First-principles data

Calculations on LiH2PO2 (C2/m) with r²SCAN+rVV10 (remark: has imaginary modes) yield a minimum phonon frequency (negative if imaginary) of -85 cm⁻¹ and an ω_max of 2408 cm⁻¹.

With r2SCAN, we obtain for SrNb2O6 (P-31m) (remark: has imaginary modes) a minimum phonon frequency (negative if imaginary) of -104 cm⁻¹ and an ω_max of 749 cm⁻¹.